When ZrInS2 (R3m) is calculated with r²SCAN, the net spin moment is 0.0 μ_B/atom.